Computed values

Task: estimate the HSE06 hybrid DFT result for a (11-1) slab of AgInTeS in Cc (outermost layer Ag, subsurface S, from the bulk band edges).
Answer: surface electron affinity χ 4.82 eV

Q: What does rVV10 give for a free-standing 2D crystal of Cd2SnBr6 in C2/m (number of layers: 2)?
A: The surface electron affinity χ is 4.32 eV.

Task: estimate the r²SCAN+rVV10 result for a (010) slab of HgCd2S3 in Cmc21 (outermost layer HgCd2S3, subsurface HgCd2S3, from the bulk band edges).
Answer: surface electron affinity χ 5.19 eV

Task: estimate the HSE06 hybrid DFT result for the (100) surface of TeF4 in P212121 (ending in F over F (out of TeF), F, Te (out of TeF), F and F, from the bulk band edges).
Answer: surface electron affinity χ 4.00 eV

Q: What does HSE06 hybrid DFT give for a (001) slab of Ba3BPS7 in Pnma (outermost layer 2 S, subsurface P, from the bulk band edges)?
A: The surface electron affinity χ is 2.97 eV.

Q: What does HSE06 hybrid DFT give for a (001) slab of LaFeO3 perovskite in Pnma (outermost layer 2 O, subsurface O, from the bulk band edges)?
A: The surface electron affinity χ is 2.64 eV.

Task: estimate the r²SCAN+rVV10 result for a (010) slab of C12H8MnN4S2 in C2/c (outermost layer 4 H (out of MnH4S2), subsurface 2 C, 2 C, 2 C, 2 C, 2 H, C2N2, 2 H, MnS2 (out of MnH4S2) and 2 C, from the bulk band edges).
Answer: surface electron affinity χ 1.29 eV

Task: estimate the DFT (PBEsol) result for a free-standing 2D crystal of ScSb3Se4Te2 (in-plane uniaxial ε = +3%, ⊥ shortest lattice translation) (remark: doubtful).
Answer: electron affinity χ 4.88 eV

Q: What does HSE06 hybrid DFT give for a (100) slab of SmSF in P4/nmm (outermost layer a half-occupied layer of SmSF, subsurface SmSF, from the bulk band edges) (remark: 4f levels left out)?
A: The surface electron affinity χ is 3.90 eV.

Q: What does r2SCAN meta-GGA give for a (11-20) slab of Ca3WO6 in R-3 (outermost layer a half-occupied layer of O, subsurface Ca, CaO2, 2 O, 2 W, 2 O, CaO2, Ca, 2 O and 2 Ca, from the bulk band edges)?
A: The surface electron affinity χ is 2.10 eV.

Q: What does HSE06 hybrid DFT give for the (001) surface of Cu3V2O9(O2) in C2/m (ending in half a plane of O over 2 O, V and O, from the bulk band edges)?
A: The surface electron affinity χ is 7.00 eV.

Task: estimate the r2SCAN meta-GGA result for a (100) slab of Ruddlesden-Popper Ba2SnO4 in I4/mmm (outermost layer Ba2SnO4, subsurface Ba2SnO4, from the bulk band edges).
Answer: surface electron affinity χ 1.17 eV

Q: What does HSE06 hybrid DFT give for a (130) slab of BaYAgSe3 in Cmcm (outermost layer Ag, subsurface BaSe, from the bulk band edges)?
A: The surface electron affinity χ is 2.54 eV.

Task: estimate the HSE06 hybrid DFT result for the (1-10) surface of Sr16Cu8O23 in P-1 (ending in Sr8O8 over Cu8O7, from the bulk band edges).
Answer: surface electron affinity χ 0.55 eV

Q: What does HSE06 hybrid DFT give for a (112) slab of Ag2HgGeS4 in I-42m (outermost layer S, subsurface Ag2HgGe, from the bulk band edges)?
A: The surface electron affinity χ is 6.04 eV.

Q: What does HSE06 hybrid DFT give for a (100) slab of CuAlTeO6 in P42nm (outermost layer 3 O, subsurface CuAlTe, pattern: 2 of 2 that end so, from the bulk band edges)?
A: The surface electron affinity χ is 6.85 eV.

Q: What does HSE06@PBE give for a free-standing 2D crystal of As2Se3 (isotropic in-plane strain of +2.4%)?
A: The electron affinity χ is 4.57 eV.

Task: estimate the r2SCAN meta-GGA result for the (010) surface of BaCa(BO3)F in Cm (ending in O over CaF, from the bulk band edges).
Answer: surface electron affinity χ 1.28 eV

Q: What does r2SCAN meta-GGA give for the (011) surface of Hf2N2S in Immm (ending in N over Hf, from the bulk band edges)?
A: The surface electron affinity χ is 3.01 eV.

Q: What does HSE06 hybrid DFT give for a (100) slab of AgBF4 in Pnma (outermost layer F, subsurface 2 F (out of 3 F), B, F (out of 3 F), Ag and F, from the bulk band edges)?
A: The surface electron affinity χ is 5.11 eV.

Q: What does r²SCAN+U give for a (111) slab of Ca2VO4 in Pbam (outermost layer 2 O, subsurface CaO, from the bulk band edges)?
A: The surface electron affinity χ is 2.32 eV.

Task: estimate the HSE06 hybrid DFT result for a (1-12) slab of Ge4SeS3 in P-1 (outermost layer SeS, subsurface 2 S, from the bulk band edges).
Answer: surface electron affinity χ 3.90 eV

Task: estimate the r²SCAN+rVV10 result for a (010) slab of CdZn3Se4 in Amm2 (outermost layer CdZnSe2, subsurface Se, from the bulk band edges).
Answer: surface electron affinity χ 4.36 eV

Task: estimate the HSE06 hybrid DFT result for a (110) slab of Ag2InAlSe4 in I-4 (outermost layer AgAlSe2, subsurface Se, from the bulk band edges).
Answer: surface electron affinity χ 4.64 eV

Q: What does HSE06 hybrid DFT give for the (20-1) surface of Ga4TiO8 in C2/m (ending in O over Ga, from the bulk band edges)?
A: The surface electron affinity χ is 5.63 eV.

Task: estimate the HSE06 hybrid DFT result for a (10-14) slab of Sb2SeS2 in R-3m (outermost layer Sb, subsurface S, from the bulk band edges).
Answer: surface electron affinity χ 4.14 eV

Task: estimate the r²SCAN+D3(BJ) result for a free-standing 2D crystal of CdPSe2S in C2/m (number of layers: 2).
Answer: surface electron affinity χ 4.08 eV

Q: What does HISS+SOC give for a neutral S vacancy defect (Vac_S) (site 1 of 2) in a sheet of HfTiSnS6 (36 atoms/cell)?
A: The electron affinity χ is 5.37 eV.

Task: estimate the r2SCAN meta-GGA result for a (001) slab of Ca2B2O5 in P21/c (outermost layer O, subsurface Ca, from the bulk band edges).
Answer: surface electron affinity χ 0.94 eV

Q: What does HISS give for a (101) slab of Lu2MoO6 in I-42m (11.6 Å slab)?
A: The surface electron affinity χ is 2.75 eV.

Task: estimate the r2SCAN meta-GGA result for a (001) slab of AgScSnS4 in Imma (outermost layer Sn2S4, subsurface Ag, from the bulk band edges).
Answer: surface electron affinity χ 5.58 eV

Task: estimate the HSE06 hybrid DFT result for a (010) slab of TlInTiF6 in Cm (6.0 Å slab).
Answer: surface electron affinity χ 2.60 eV